Calculated properties

crystal & space group & case & theory & result \\
\hline
RbFe2I8 & C2/m & - & r2SCAN+U+rVV10 & exfoliation energy 8.0 meV/Å²; exfoliation energy 63 meV/atom; layer ionisation energy 6.55 eV \\
ZrSn$_{2}$S$_{5}$Se & P3m1, trigonal & biaxially strained by +1.6% in the (0001) plane & r2SCAN+D3(BJ) & energy relative to the unstrained cell 5.754 meV/atom; mean in-plane stress, positive in tension 2.396 GPa \\